According to HSE03, YRh [P6_3/mmc] has a unit cell volume of 87.83 Å³, a number of atoms in the cell of 4 and a volume per atom of 21.96 Å³.
At the CHGNet 0.3.0 (machine-learned potential) level, CdZnTe2 [P-4m2] shows a unit cell volume of 131.2 Å³ and a number of atoms in the cell of 4.
At the r2SCAN+rVV10 level, Sn2Si2O7 [P-1] shows a unit cell volume (Z = 4) of 545.6 Å³ and a volume per atom of 12.40 Å³.
According to r2SCAN+rVV10, NbReSTe3 [P3m1] has a unit cell volume (Z = 1) of 145.8 Å³.
At the MACE-MPA-0 (machine-learned potential) level, LaRu12B6 [R-3m] shows a unit cell volume (hexagonal axes) of 724.7 Å³, a number of atoms in the cell of 57 and a volume per atom of 12.71 Å³.
According to r2SCAN-L, Ir2ZnSi [P4/mmm] has a unit cell volume of 54.49 Å³, a number of formula units Z of 1 and a volume per atom of 13.62 Å³.
According to r2SCAN, Cu6Au [R-3m] has a unit cell volume (hexagonal axes) of 261.2 Å³ and a number of formula units Z of 3.
According to PBEsol, V2RuNi2Si4 [P3m1] has a unit cell volume of 125.6 Å³ and a number of atoms in the cell of 9.
At the r2SCAN level, Au7Zn3 [C2/m] shows a unit cell volume of 329.6 Å³ and a number of formula units Z of 2.
At the HSE06 level, CsFe(CO3)2 [R-3] shows a unit cell volume (hexagonal axes) of 424.5 Å³, a number of atoms in the cell of 30 and a volume per atom of 14.15 Å³.
At the r2SCAN level, Fe5Ir7 [Cmmm] shows a unit cell volume (Z = 2) of 321.6 Å³.
According to HSE12, CrPt2Pd [P4/mmm] has a unit cell volume of 59.52 Å³ and a number of formula units Z of 1.